DFT results

## interface between amorphous Y₀.₇Ti₀.₃O₁.₆₅ and 4H-SiC
r2SCAN meta-GGA results
remark: a learned potential made the glass
insulator density: 4.665 g/cm³
insulator ε_∞: 4.083

## monoclinic Re₂SCl₁₂ (P2₁/m)
r2SCAN+rVV10 shifted to the HSE06 gap results
refractive index for 589 nm light polarised at an angle of 41° to the a-axis: 2.19
refractive index along the b axis at 589 nm: 2.20
n (λ = 589 nm, E at 44° to c): 2.47

## monoclinic Ba₂AlSn₂ (C2/m)
r2SCAN meta-GGA results
V/N: 36.2 Å³/atom

## ZnFeF5·2H2O (Imma)
r2SCAN+U results
H quadrupolar coupling constant C_Q (absolute value): 0.259 MHz
highest ν_NQR(H): 0.204 MHz

## Pt5Al6 (Immm), on the lattice of Ni5Al6
r2SCAN meta-GGA results
reflectivity at 589 nm: 57.07 %
refractive index at a wavelength of 589 nm: 2.084
optical extinction coefficient at a wavelength of 589 nm: 3.147
refractive index at a wavelength of 193 nm: 1.941
optical extinction coefficient at a wavelength of 193 nm: 1.504

## trigonal Li₂CrO₂F (P3̄m1)
r2SCAN+U results
hole effective mass in the ab plane: 4.7 m0

## Ti6WAl5 (Cmmm)
r2SCAN meta-GGA results
reflectance at a wavelength of 450 nm: 53 %
reflectance at a wavelength of 550 nm: 55 %
reflectance at a wavelength of 633 nm: 56 %
reflectance at a wavelength of 650 nm: 56 %

## orthorhombic Ag₂NiAlF₇ (Imma)
r2SCAN+U shifted to the HSE06 gap results
optical absorption edge at 1 μm⁻¹ (direct transitions only): 5.00 eV
calculated absorption threshold measured from the band-gap energy: 1.06 eV
optical absorption edge at 10 μm⁻¹ (direct transitions only): 7.19 eV
direct absorption coefficient at 589 nm: 0.00 per μm
ideal PCE at 0.5 μm absorber thickness (direct transitions only): 0.0 %

## MgSiAsP (C2), C2 order
MGGAC results
directional harmonic mean hole mass ⟨1/m_h*⟩⁻¹: 0.398 m0

## cubic YPtPdIn (F4̄3m)
BEEF-vdW results
density of states within about 0.2 eV of the Fermi energy: 0.504 states/eV per atom
⟨v_F⟩: 6.945 10⁵ m/s

## rhombohedral La₂Sc₂Mg₁₅ (R3̄m)
r2SCAN meta-GGA results
intraband plasma frequency: 2.68 eV
Fermi velocity v_F (rms): 3.22 ×10⁵ m/s
product of electrical resistivity ρ and carrier mean free path λ: 24.3 ×10⁻¹⁶ Ω m²
minimum unscreened plasma frequency: 2.46 eV
ω_p,max: 3.06 eV
best-axis ρλ: 19.5 ×10⁻¹⁶ Ω m²

## orthorhombic MoRh₂Ir (Ama2)
r2SCAN meta-GGA results
bare Drude plasma energy: 4.82 eV
smallest principal Drude plasma energy ħω_p: 4.43 eV
energy of the lowest plasmon mode: 10.23 eV
solar absorptance α_s (opaque): 33 %
visible light transmittance of a 10 nm film: 7 %
hyperbolic spectral bandwidth Δ(ħω): 0.00 eV